Formula  Symmetry  Functional  Remark  Result
FeNi2Zn  Pmmm  PET-OMat-S (machine-learned potential)  -  cell volume V (Z = 1) 46.71 Å³
Ti2NbMoN4  P-6m2  PET-OMAD-S (machine-learned potential)  -  volume of the conventional unit cell (8 atoms) 78.94 Å³
Pd5CaSe  P4/mmm  MACE-MPA-0 (machine-learned potential)  -  conventional cell volume (Z = 1) 124.0 Å³
W2Ag2CuAl3  P4mm  rMS-RPBEl  -  cell volume (Z = 1) 121.7 Å³
Mg2Ge2SbPAs2  P1  HSE06  -  volume of the unit cell (16 atoms) 406.3 Å³
RbCrTeO6  P312  PBEsol  -  cell volume V (9 atoms) 141.6 Å³
V4GaSn  P4/mmm  PBEsol  -  volume of the unit cell (6 atoms) 86.58 Å³; volume per atom 14.43 Å³
Ag7Te2Se2  Cm  r2SCAN  -  unit cell volume (Z = 2) 530.9 Å³
Mg4AuCu2Al  C2/m  PET-OMat-S (machine-learned potential)  doubtful  volume of the unit cell 272.5 Å³; number of formula units Z 2
Pd4PtGaAs  P4/mmm  r2SCAN  -  cell volume V 108.3 Å³; number of atoms in the cell 7; volume per atom 15.47 Å³
3R-molybdenum(IV) selenide  -  vdW-DF2  -  unit cell volume (hexagonal axes) 214.5 Å³; number of atoms in the cell 9
SnSF2  P1  r²SCAN+rVV10  -  conventional cell volume (60 atoms) 1192 Å³; volume per atom 19.87 Å³
monoclinic wolframite-type CuWO4  P2/c  r²SCAN+U  -  cell volume V (Z = 2) 130.9 Å³
K4InBr5  I4/m  PBEsol  -  cell volume (Z = 2) 699.4 Å³
Y3AlO6  R3  PBEsol  -  conventional cell volume (hexagonal axes, Z = 3) 373.9 Å³
Co5PtAu6O12  P-31m  r²SCAN+U  -  unit cell volume 295.9 Å³; number of formula units Z 1
PdAgN2  P63/mmc  MS1  -  volume of the conventional unit cell 100.3 Å³; number of formula units Z 2
Ta4CdC3  P63/mmc  PBEsol  -  volume of the unit cell 209.5 Å³; number of formula units Z 2
YLuZnIn  I4/mmm  SOGGA  -  conventional cell volume 362.3 Å³; number of formula units Z 4
MnCu5Sb  P4/mmm  SevenNet-l3i5 (machine-learned potential)  -  unit cell volume 102.2 Å³; number of atoms in the cell 7
HfSi2N4  Pm  PBE  -  volume of the unit cell (Z = 2) 176.3 Å³
Mg8S3Se5  R3m  SevenNet-l3i5 (machine-learned potential)  -  unit cell volume (hexagonal axes, 48 atoms) 1222 Å³
AgZnScCl6  P-31c  r2SCAN  -  unit cell volume (18 atoms) 417.4 Å³
HgMg4ZnS4Se2  Cm  PBE  -  unit cell volume 584.6 Å³; number of atoms in the cell 24; volume per atom 24.36 Å³